Q: What does r2SCAN+rVV10 give for tetragonal Sn(110) grown on hexagonal TaB₂(0001), lattice match 3?
A: The work of interfacial separation is 3.10 J m-2, the smallest cross-interface atomic separation is 2.81 angstrom and the work function difference (Sn minus TaB₂) is -0.347 eV.

Q: What does r2SCAN+rVV10 give for orthorhombic TiSi(110) grown on fcc Co(100)?
A: The work of interfacial separation is 3.76 J m-2, the smallest cross-interface atomic separation is 2.26 angstrom and the work function difference (TiSi minus Co) is -0.368 eV.